[r²SCAN] cubic CoW [Pm3̄m, no. 221] (remark: not the ground state): density of states within about 0.2 eV of the Fermi level = 0.664 states/eV per atom, spin polarisation near the Fermi level = 15.56 %, largest spin moment on one atom = 1.839 μB
[LAK] orthorhombic W₂CSi [Pmm2, no. 25]: density of states within about 0.2 eV of the Fermi level = 0.428 states/eV per atom, mean Fermi velocity = 3.690 10⁵ m/s